According to PET-OMAD-S (machine-learned potential), Pd₄Se (#114) (uniaxially strained by +3.6% along [001]) has a lowest optical phonon at the zone centre (negative if imaginary) of 64.15 cm⁻¹. At the DFT (r2SCAN) level, NiPPt (#11) shows a width of hyperbolic range of 0.00 eV and a mean interband ε2 from 800 to 2500 nm of 36. At the DFT (r2SCAN) level, InSnV₆ (100) (#200) shows a surface energy of 1.9 J/m². At the DFT (r2SCAN) level, alpha-strontium metatantalate (at a temperature of 300 K) shows a lattice thermal conductivity (a) of 3.7 W/(m K), a lattice thermal conductivity (b) of 8.0 W/(m K) and a lattice thermal conductivity (c) of 3.6 W/(m K). According to DFT (r2SCAN), indium dissolved at low concentration in C49 zirconium disilicide (remark: it replaces Si) has a heat of solution at saturation of 0.57 eV and a change of volume of 8.0 Å³ per solute atom. At the r²SCAN+rVV10 with HSE06 band edges level, a Sc-for-Hf substitution (Sc_Hf) in hafnium disulfide (HfS₂) (#166) (at the chemical potential limit most favorable to the defect) shows a formation energy with Fermi level at valence band top (charge +1) of 1.74 eV, a formation energy with Fermi level at valence band top (charge 0) of 1.32 eV and a formation energy with Fermi level at valence band top (charge -1) of 1.35 eV. According to DFT (r2SCAN), Co4Al (I4/m) has a resistivity times mean free path along worst axis of 10.9 ×10⁻¹⁶ Ω m² and a spin polarisation of current of 76 %. At the DFT (r2SCAN) level, La₂MgO₆Tc (#12) shows a mean field temperature of 47 K and a Curie Weiss temperature of -85 K. According to DFT (PBEsol), Rb2AuCuSe2 (C2/m) (+2% uniaxial strain along [100]) has a lowest optical phonon at the zone centre (negative if imaginary) of 27.23 cm⁻¹, a mean electronic relative permittivity of 5.113 and a long-wavelength refractive index (mean over directions) of 2.261. According to DFT (r2SCAN), L12 CuNi₃ (at a temperature of 300 K) has a frequency below which heat is carried (50%) of 160 cm-1 and a frequency below which heat is carried (90%) of 221 cm-1. According to DFT (PBEsol), Fe₈Nb₃Zr (#115) has a density of 8.87 g/cm³, an energy above competing phases of 24 meV/atom and a states at Fermi level of 1.13 per eV per atom. According to DFT (r2SCAN), Li₃N₃U (#221) has an electron density of states mass of 0.69 m_e, an effective density of conduction states at 300 K of 1.4e+19 per cm³, a distance to the next conduction band of 1.25 eV, a hole mass of 0.48 m_e, a hole density of states mass of 2.9 m_e and an effective density of valence states at 300 K of 1.2e+20 per cm³. According to r²SCAN+rVV10, amorphous Hf₀.₆₁Nb₀.₃₄Si₀.₀₅O₂.₁₇ (remark: a learned potential made the glass; this method failed its lab check; its conductivities tend to be low) has a Allen-Feldman thermal conductivity at 300 K of 0.753 W/(m K) and a thermal diffusivity at 300 K of 0.321 mm²/s. According to MEAM (force field), NiV (#129) has a volume of 13 Å³ per atom. According to DFT (r2SCAN), LaN₄NbSr₂ (#31) has a hole mass (along a) of 1.3 m_e, a hole mass (along c) of 2.2 m_e and a hole mass (along b) of 32 m_e. According to DFT (r2SCAN), CoGa₂Mn₃ (#65) has a volume of 14 Å³ per atom.